Simulation summary

Calculations on SrTe2 in C2/c, #15 with GGA-PBEsol yield a volume of the unit cell (12 atoms) of 419.6 Å³.
With r2SCAN meta-GGA, we obtain for Sr3CaSi2S8 in P1 a unit-cell volume (14 atoms) of 340.5 Å³.
Calculations on InGa2Al3Sb4P2 in P1 with r2SCAN meta-GGA yield a cell volume V of 321.0 Å³ and a number of formula units Z of 1.
With HSEsol, we obtain for zinc-blende HgSe a volume of the conventional unit cell (Z = 4) of 227.4 Å³.
Calculations on ScTaSn in I4/mmm, #139 with r2SCAN meta-GGA yield a unit cell volume (Z = 4) of 257.6 Å³.
With GGA-PBEsol, we obtain for TaNbN2 in P-3m1, #164 a cell volume V of 127.4 Å³ and a number of formula units Z of 3.
With r2SCAN+rVV10, we obtain for C13H17N3O in P2_1, #4 a unit-cell volume (Z = 2) of 579.4 Å³ and a volume per atom of 8.520 Å³.
Calculations on Au in Fm-3m, #225 with GGA-PBE yield a volume of the conventional unit cell of 71.72 Å³ and a number of atoms in the cell of 4.
With r2SCAN meta-GGA, we obtain for Pb2CdSSe2 in Imm2, #44 a unit cell volume of 315.8 Å³ and a number of atoms in the cell of 12.
With r2SCANh, we obtain for LaBiO2Cl2 in P4mm, #99 a unit cell volume (Z = 1) of 114.8 Å³ and a volume per atom of 19.14 Å³.
With HSE06 hybrid DFT, we obtain for ordered ScTe0.5S0.5 in R3m, #160 a cell volume V (hexagonal axes, 12 atoms) of 249.8 Å³ and a volume per atom of 20.81 Å³.
With r2SCAN meta-GGA, we obtain for K2SiH2F4 in C2/m, #12 a unit cell volume (Z = 2) of 236.0 Å³.